* Al1 Na1 Se2 (space group I-42d, No. 122): DFT-r2SCAN static dielectric constant 8
* wurtzite InN: r2SCAN0 computed smallest direct gap 1.654 eV; vs experiment: band gap = 0.7 eV (300 K, direct)
* Cs1 Np1 O4 (space group P4/mmm, No. 123): DFT-r2SCAN formation energy -2.6 eV/atom
* Ge2 Se3 Sn4 Te3 (space group P2/m, No. 10), under 4 GPa pressure: DFT-r2SCAN volume 26 Å³/atom